{"compound": "MgZnSe2", "space_group": "Cm", "system": "holes", "method": "r2SCAN+SOC", "thermoelectric power (TEP) at 900 K with doping of 1e+18 per cubic centimetre [uV/K]": 714, "thermoelectric power (TEP) at 900 K with doping of 1e+19 per cubic centimetre [uV/K]": 516, "thermoelectric power (TEP) at 900 K with doping of 1e+20 per cubic centimetre [uV/K]": 321, "thermoelectric power (TEP) at 900 K with doping of 1e+21 per cubic centimetre [uV/K]": 149}
{"compound": "rock-salt TiN", "system": "dilute point defect F_N", "method": "r²SCAN", "enthalpy of solution at saturation [eV]": 1.14, "misfit volume ΔV [Å³ per solute atom]": 4.7}
{"compound": "SiBr3", "space_group": "R-3", "method": "rVV10", "lowest optical phonon frequency at Γ (imaginary shown as negative) [cm-1]": 29.51}
{"compound": "NiCo8S8 pentlandite", "method": "r²SCAN", "volume-normalised absorption cross-section of a small spherical particle in water over 400–700 nm [μm²/μm³]": 19, "volume-normalised absorption cross-section of a small spherical particle in water over 700–1350 nm [μm²/μm³]": 4.8}